First-principles data

r2SCAN+rVV10 predicts that amorphous Ge0.34As0.26Te0.09Se0.31 (remark: a learned potential made the glass) has an optical relative permittivity ε_opt of 13.3 and an ε_s of 21.1.